DFT results

r2SCAN gives Pd$_{5}$Cu$_{2}$Al in Pbam an atomic volume of 13.9 Å3/atom. r2SCAN gives AlZn$_{5}$SeTe$_{5}$ in P1 (far pair) (remark: doubtful) a pair binding energy (negative = bound) of 0.113 eV.